DFT results

1. F<sub>6</sub>PdRb<sub>2</sub> (P6<sub>3</sub>mc, hexagonal): r²SCAN conventional cell volume (18 atoms) 299.0 Å³, volume per atom 16.61 Å³
2. HfO<sub>6</sub>V<sub>2</sub> (Pbcn, orthorhombic): HSE06 conventional cell volume 365.8 Å³, number of atoms in the cell 36, volume per atom 10.16 Å³
3. AuBi<sub>4</sub>Pd<sub>2</sub> (R-3m, rhombohedral): r²SCAN conventional cell volume (hexagonal axes) 527.5 Å³, number of atoms in the cell 21
4. HfIrMn<sub>3</sub>Ti<sub>3</sub> (Pmmm, orthorhombic): r²SCAN (remark: doubtful) conventional cell volume 114.5 Å³, number of atoms in the cell 8
5. B<sub>2</sub>MgO<sub>6</sub>Ti (R-3, rhombohedral): HSE06 conventional cell volume (hexagonal axes, 30 atoms) 272.7 Å³
6. Se<sub>5</sub>TaV (P2/m, monoclinic): PBEsol conventional cell volume (14 atoms) 328.4 Å³
7. ordered LiMg<sub>0.5</sub>Zn<sub>0.5</sub>Ga (I4<sub>1</sub>/amd, tetragonal): r²SCAN conventional cell volume 375.4 Å³, number of atoms in the cell 24
8. MgPb<sub>7</sub>SSe<sub>7</sub> (P3m1, trigonal): PET-MAD-S 1.6 (machine-learned potential) conventional cell volume 550.0 Å³, number of atoms in the cell 16, volume per atom 34.38 Å³